DFT-r2SCAN run on Ca3Ag6Sn5 (No. 71) finished: colour CIELAB (L*) = 80, colour CIELAB (a*) = -3, colour CIELAB (b*) = 2, colour CIELAB (C*) = 4
DFT-HSE06 run on tetragonal scheelite BiVO4 (I41/a) finished: lattice constant a = 5.109 Å, lattice constant c = 11.635 Å [experiment: a = 5.147, c = 11.722 Å (tetragonal scheelite type)]
r²SCAN+rVV10 run on HTeO3 (No. 33) finished: mean Bader basin volume (H) = 1.6 Å³, mean Bader basin volume (Te) = 12.3 Å³, mean Bader basin volume (O) = 14.3 Å³
r²SCAN shifted to the HSE06 gap run on CaBeSi2O6 (No. 15) finished: refractive index at long wavelengths = 1.61, electronic permittivity = 2.58, refractive index at 589 nm = 1.62, birefringence at long wavelengths = 0.028, birefringence at 589 nm = 0.029, Abbe number = 79
DFT-r2SCAN run on amorphous Ni62N23Mo15 (remark: a learned potential made the glass) finished: density = 8.312 g/cm³, mean coordination = 10.113, mean bond length = 2.436 Å, formation energy = 0.053 eV/atom
HSE06+D3(BJ) run on AgAuN4Te2 (No. 2) finished: computed band gap = 0.77 eV
DFT-r2SCAN run on YScAg2Sn2 (No. 156), (10-12)-oriented surface, terminated by Sn over YScAg finished: work function = 4.23 eV
G0W0@r²SCAN run on Mg3ZnSe4 (No. 121) finished: computed excess of the least direct gap over the band gap by G0W0, before the exciton = 0.00 eV
r²SCAN+U+rVV10 run on CoMnO4 (Pmc21) finished: hole mass (along b) = 3.2 m_e, hole mass (along c) = 4.4 m_e, hole mass (along a) = 4.5 m_e
DFT-r2SCAN run on Cs3NaRe6(CN)6S8 (No. 53) finished: mean electron effective mass = 12.00 electron masses
r²SCAN+rVV10 run on Rb2ReBr4F2 (No. 12) finished: field gradient Vzz (F) = 10.5 ×10²¹ V/m², field gradient's asymmetry (F) = 0.04
r²SCAN+rVV10 run on trigonal germanium dioxide (10-11) on trigonal BaMg2Sb2(0001), lattice match 2 finished: work of separation = 1.80 J/m², shortest distance across = 1.93 Å, interface dipole = 1.10 eV
r²SCAN+rVV10 run on C49 zirconium disilicide (010) on tetragonal BaAu2O4(112) finished: shortest distance across = 1.91 Å
DFT-r2SCAN run on Sr3Co(CN)3 (No. 176) finished: quadrupole coupling size (N) = 1.73 MHz, highest NQR line (N) = 1.70 MHz
r²SCAN with HSE06 band edges run on beta-lithium phosphate, Cu substituting for Li, 2a position (0, 0.16, 0), optimal growth conditions for forming this defect (remark: further charges may be stable) finished: formation energy with Fermi level in mid gap = 0.45 eV
DFT-r2SCAN run on ZrGe2O6 (P-31m) finished: energy above hull = 35 meV/atom, cohesive energy = 5.83 eV/atom, density = 5.87 g/cm³